First-principles data

r²SCAN predicts that PtSnTe in P213 has a largest shear thickness coupling k2 of 0.0 %, a largest clamped film e31f of 0.11 C/m² and a largest harvesting figure of 0.04 GPa. r²SCAN predicts that a neutral Sb vacancy in Pt2SnSb2Te in P21 has a change of the net moment by a vacancy of 0.00 μB. r²SCAN predicts that FeCu in Cmme has a field gradient Vzz (Fe) of 2.79 ×10²¹ V/m², a field gradient's asymmetry (Fe) of 0.19, a field gradient Vzz (Cu) of 0.64 ×10²¹ V/m², a field gradient's asymmetry (Cu) of 0.68, a quadrupole coupling size (Cu) of 3.41 MHz and a highest NQR line (Cu) of 1.83 MHz. r²SCAN predicts that V2MoAl in Ama2 has a volume of 14.2 Å³ per atom. r²SCAN gives the (001) surface of Nb3S5 in P1 (ending in S over S, Nb, S, S, Nb and 2 S and, on the other side, ending in Nb over S) a mean surface energy of 1.06 J/m² and a mean tensile surface stress averaged over directions of 0.1 N/m. HSE06 predicts that tetraberyllium boride (Be4B) in P4/nmm has a formation energy of -0.02 eV per atom. As measured, it has a formation enthalpy of -18.8 kcal/mol (298 K). r2SCAN with spin–orbit coupling predicts that Mg2ZnP2 in P3m1 has a undoped Seebeck coefficient (900 K) of -402 μV/K. r²SCAN gives Sc3MgO in Cm a magnetic moment of 0.04 μB per atom.